First-principles data

At the r2SCAN with HSE06's shift level, amorphous bismuth zirconium oxide (Bi₀.₆Zr₀.₄O₁.₇) (remark: a learned potential made the glass) shows a computed optical band gap (Tauc) of 3.484 eV and an optical constant n at 633 nm of 2.290.

According to r2SCAN meta-GGA, Fe3Ni3P2 [C2] has a Fe 3d electron count per atom (filled states) of 6.7, an occupied Fe 3d band center relative to the Fermi level of -2.84 eV, a Ni 3d electron count per atom (filled states) of 8.9, an occupied Ni 3d band center relative to the Fermi level of -2.40 eV, a P 3p electron count per atom (filled states) of 3.9 and an occupied P 3p band center relative to the Fermi level of -5.91 eV.